First-principles data

Task: estimate the r²SCAN+rVV10 result for Fe4S3 in I4/mmm.
Answer: largest atomic moment 3.26 μB, magnetisation 0.00 T, size of the spin polarisation at Fermi level 0.00 % and lead of parallel spins over the best other order -85 meV per magnetic atom

Q: What does r2SCAN give for the Pt-Zn-Ga compound Pt2ZnGa2 in P-3m1, #164 (remark: without LO-TO splitting)?
A: The top optical phonon is 221 cm-1.

Task: estimate the r²SCAN+rVV10 result for YSb(100) on hexagonal GaN(10-10).
Answer: shortest distance across 2.14 Å and interface dipole -0.67 eV

Q: What does r2SCAN give for HfRhCuZn in I-4m2?
A: The phonon-limited resistivity at 300 K is 60.3 μΩ cm.

Q: What does r²SCAN+rVV10 give for gadolinium bismuth selenide (GdBiSe3) in R3m, #160?
A: The mean electron mass is 0.44 m_e.

Q: What does HSE06 give for the Si–Si complex (Si_Al–Si_Al) in aluminum nitride?
A: The metastable transition level above valence band (+2/+1) is 5.06 eV, the metastable transition level below conduction band (+2/+1) is 0.54 eV, the metastable transition level above valence band (+1/0) is 4.58 eV and the metastable transition level below conduction band (+1/0) is 1.02 eV.

Task: estimate the r2SCAN result for ordered In0.5Al0.5N in I-42d, #122 (-1.5% strain applied along the [001] axis).
Answer: volume 12.7 Å³/atom

Q: What does PBEsol give for Y6SbO12 in R-3?
A: The volume is 13.4 Å³/atom.